Calculated properties

MS0 predicts that rhombohedral F6 Fe1 Tl1 (No. 148) (remark: other calculations of this phase find no net moment) has a total magnetic moment of 5.00 μB/formula unit.

r2SCAN+rVV10 predicts that tetragonal Ga1 Ni2 Pt1 (No. 119) has a total magnetic moment of 0.93 μB/formula unit.

r2SCAN gives cubic Cu7 Rh1 (No. 225) a total magnetic moment of 0.00 μB/formula unit.

r2SCAN gives rhombohedral Co5 Ni15 P6 Ti3 (No. 160) (remark: the magnetic order is undecided) a total magnetic moment of 0.06 μB/formula unit.

r2SCAN gives tetragonal Ni2 Pd1 V2 (No. 127) a total magnetic moment of 0.00 μB/formula unit.

r2SCAN predicts that Tl4ZrS4 (P-421c) has a total magnetic moment of 0.00 μB/formula unit.

r2SCAN predicts that hexagonal As6 Ga2 In4 Sr3 (No. 186) has a total magnetic moment of 0.00 μB/formula unit.

PBE predicts that tetragonal Cl2 Li4 Te1 (No. 88) has a total magnetic moment of 0.00 μB/formula unit.